trigonal Be₂AsI in No. 164, (0001) face
functional: HSE06, with the vacuum from r²SCAN+rVV10
surface HSE06 ionisation potential (IP): 2.71 eV
E_vac − E_CBM (HSE06, most stable face): 2.00 eV

tetragonal HgThV₂O₈ in No. 119, (100) face
functional: HSE06, with the vacuum from r²SCAN+rVV10
surface HSE06 ionisation potential (IP): 8.53 eV
surface HSE06 electron affinity: 4.34 eV